Simulation summary

When rhombohedral Fe5Al2 (space group No. 166) is calculated with DFT-PBEsol, the elastic tensor component C13 is 80.57 GPa, the elastic tensor component C33 is 384.6 GPa, the elastic tensor component C44 is 73.22 GPa, the largest atomic spin magnetic moment is 2.360 μB, the isotropic Poisson ratio (VRH) is 0.301 and the polycrystalline P-wave velocity is 6.518 km/s.